Computed values

Within r2SCAN with spin–orbit coupling, Cu2AgNaCl4 [I-42m] is found to have a valence split off energy of 0.10 eV, a valence spin splitting of 0.00 meV and a conduction spin splitting of 0.00 meV.
Within r2SCAN with spin–orbit coupling, NbK3Te4 [I-43m] is found to have a valence split off energy of 0.43 eV, a valence spin splitting of 0.00 meV and a conduction spin splitting of 0.00 meV.
Within r2SCAN with spin–orbit coupling, ordered Ag3Ta0.5Nb0.5S4 [P-4m2] is found to have a valence split off energy of 0.072 eV, a valence spin splitting of 0.00 meV and a conduction spin splitting of 0.00 meV.
CsRb2NbTe4 [I-42m] was studied in r2SCAN with spin–orbit coupling, where its valence split off energy equals 0.40 eV, its valence spin splitting equals 6 meV, its valence spin splitting coefficient α equals 0.15 eV Å, its conduction spin splitting equals 0.00 meV and its conduction spin splitting coefficient α equals 0.06 eV Å.
ordered Cd0.5Zn0.5Se [P3m1] was studied in r2SCAN with spin–orbit coupling, where its valence split off energy equals 0.35 eV, its valence spin splitting equals 0.00 meV and its conduction spin splitting equals 0.00 meV.
SnCuYSe3 [P21/m] was studied in r2SCAN with spin–orbit coupling, where its valence split off energy equals 0.11 eV, its valence spin splitting equals 0.00 meV, its valence spin splitting coefficient α equals 0.00 eV Å, its conduction spin splitting equals 0.00 meV and its conduction spin splitting coefficient α equals 0.00 eV Å.
Within r2SCAN with spin–orbit coupling, strontium hexafluorosilicate [Fm-3m] is found to have a valence split off energy of 0.033 eV, a valence spin splitting of 0.00 meV, a valence spin splitting coefficient α of 0.00 eV Å, a conduction spin splitting of 0.00 meV and a conduction spin splitting coefficient α of 0.00 eV Å.
Sr3SbAs [Pmmn] was studied in r2SCAN with spin–orbit coupling, where its valence split off energy equals 0.22 eV, its valence spin splitting equals 0.00 meV, its valence spin splitting coefficient α equals 0.00 eV Å, its conduction spin splitting equals 0.00 meV and its conduction spin splitting coefficient α equals 0.00 eV Å.
Rb3HSe [Pm-3m] was studied in r2SCAN with spin–orbit coupling, where its valence split off energy equals 0.31 eV, its valence spin splitting equals 0.00 meV, its valence spin splitting coefficient α equals 0.00 eV Å, its conduction spin splitting equals 0.00 meV and its conduction spin splitting coefficient α equals 0.00 eV Å.
half-Heusler IrTiAs was studied in r2SCAN with spin–orbit coupling, where its valence split off energy equals 0.56 eV, its valence spin splitting equals 0.00 meV and its conduction spin splitting equals 0.00 meV.
Ca2TeSe [P4/mmm] was studied in r2SCAN with spin–orbit coupling, where its valence split off energy equals 0.66 eV, its valence spin splitting equals 0.00 meV, its valence spin splitting coefficient α equals 0.00 eV Å, its conduction spin splitting equals 0.00 meV and its conduction spin splitting coefficient α equals 0.00 eV Å.
Within r2SCAN with spin–orbit coupling, In5AuTe8 [P-42m] is found to have a valence split off energy of 0.45 eV, a valence spin splitting of 0.00 meV, a valence spin splitting coefficient α of 0.14 eV Å, a conduction spin splitting of 0.00 meV and a conduction spin splitting coefficient α of 0.37 eV Å.
HfAg3KS4 [P-43m] was studied in r2SCAN with spin–orbit coupling, where its valence split off energy equals 0.072 eV, its valence spin splitting equals 0.00 meV and its conduction spin splitting equals 0.00 meV.
mercury sulfide [I-43m] was studied in r2SCAN with spin–orbit coupling, where its valence split off energy equals 0.093 eV, its valence spin splitting equals 3 meV and its conduction spin splitting equals 0.00 meV.
RhSrF5 [C2/c] was studied in r2SCAN with spin–orbit coupling, where its valence split off energy equals 0.14 eV, its valence spin splitting equals 0.00 meV, its valence spin splitting coefficient α equals 0.00 eV Å, its conduction spin splitting equals 0.00 meV and its conduction spin splitting coefficient α equals 0.00 eV Å.
Cd2SeS [I-42d] was studied in r2SCAN with spin–orbit coupling, where its valence split off energy equals 0.21 eV, its valence spin splitting equals 0.00 meV and its conduction spin splitting equals 0.00 meV.